1. Sn6SiO8 (space group No. 216): r²SCAN total magnetic moment 0.00 μB per formula unit
2. Cd2ICl (space group No. 156): r2SCAN+rVV10 total spin moment 0.00 μB/formula unit
3. Mg4SiS6 (space group Cc): HSE magnetic moment 0.00 μB per formula unit
4. Ti4CaSr3O12 (space group No. 6): HSE magnetic moment 0.00 μB/formula unit
5. holmium dititanate pyrochlore: r²SCAN (remark: 4f moments left out) total spin moment 0.00 μB per formula unit
6. CrFeLiF6 (space group No. 65): r2SCAN+U (remark: the magnetic order is undecided) magnetic moment per formula unit 1.00 μB
7. Y3SbS (space group No. 63): r2SCAN+rVV10 magnetic moment 0.48 μB per formula unit
8. Zr5BSb3 (space group No. 193): r²SCAN net moment per formula unit 0.00 μB
9. CoNi2B (space group Pnma): r²SCAN magnetic moment 1.93 μB/formula unit
10. lithium strontium vanadate (space group No. 43): r²SCAN magnetic moment per formula unit 0.00 μB
11. manganese monosulfide (space group No. 119): DFT-LDA net moment 0.00 μB/formula unit
12. disilver selenide (space group No. 87): r²SCAN total spin moment 0.00 μB/formula unit
13. Ga2Ti (space group No. 65): r²SCAN net magnetic moment 0.00 μB per formula unit
14. VTiSe3Te (space group Cm): rev-vdW-DF2 (remark: another spin order may be lower) total magnetic moment per formula unit 1.13 μB
15. PbMn2O6 (space group P-31m): HSE (remark: the magnetic order is undecided) total magnetic moment 0.00 μB/formula unit
16. PaPo2Te3 (space group No. 63): vdW-DF-cx total magnetic moment per formula unit 0.00 μB
17. TaScBa2Se6 (space group No. 164): r2SCAN+rVV10 total spin moment 0.00 μB per formula unit
18. AlCo3Y2 (space group No. 212): r²SCAN (remark: the magnetic order is undecided) total spin moment per formula unit 3.39 μB
19. TiSnO4 (space group Cmm2): r2SCAN+rVV10 total spin moment 0.00 μB/formula unit
20. EuOF (space group R-3m): HSE (remark: other calculations of this phase find no net moment) net moment 6.0 μB/formula unit
21. CoCuBi2O6 (space group No. 14): HSE06+D3 magnetic moment 0.00 μB/formula unit
22. aluminum oxide bromide (space group No. 59): r²SCAN total moment μ_tot 0.00 μB per formula unit
23. PtNi5Cr2 (space group No. 139): r²SCAN (remark: doubtful; another spin order may be lower) total spin moment 4.40 μB per formula unit
24. Te2Se (space group No. 186): r2SCAN+rVV10 net moment per formula unit 0.00 μB
25. Al9Co2Sr (space group No. 191): r²SCAN magnetic moment per formula unit 0.00 μB
26. VMn3Se8 (space group No. 166): r2SCAN+rVV10 net magnetic moment 10.1 μB per formula unit
27. As2TeS2 (space group P21/c): r2SCAN+rVV10 total spin moment per formula unit 0.00 μB
28. Rh4NaSi3 (space group No. 123): r²SCAN total magnetic moment 0.00 μB per formula unit
29. Sr2LiTeF3 (space group No. 129): r²SCAN net magnetic moment 0.00 μB per formula unit
30. CuBiBaS3 (space group No. 11): r²SCAN magnetic moment per formula unit 0.00 μB
31. MnHgF4 (space group No. 215): GGA-PBEsol magnetic moment 0.00 μB/formula unit
32. Pd3Zr7 (space group No. 123): r²SCAN net magnetic moment 0.00 μB per formula unit